First-principles data

When PdIn<sub>2</sub>Sn<sub>2</sub> in I4<sub>1</sub>/amd, #141 is calculated with r2SCAN, the cell volume per atom is 25 Å³/atom. When Cs2K2Cd4AsP3 in Cm is calculated with PET-MAD-S 1.6 (machine-learned potential), the ΔH<sub>f</sub> is -0.5 eV atom⁻¹. We ran r2SCAN on 30R-ZnS in R3m and found that its hole effective mass in the ab plane is 1.0 m_0 and its effective mass of holes in the c direction is 1.6 m_0. When ZnS (hexagonal) is measured, the hole mass is 1.4 m_e (along c, heavy hole). When ZnS (α, P63mc) is measured, the hole mass is 0.5 m_e (in the basal plane). When cubic magnesium sulfide (100)/monoclinic lanthanum oxyorthosilicate (100) is calculated with r2SCAN+rVV10 with HSE06 band edges, the valence-band offset (MgS minus La<sub>2</sub>SiO<sub>5</sub>) is 1.68 eV and the conduction-band offset (MgS minus La<sub>2</sub>SiO<sub>5</sub>) is -0.729 eV.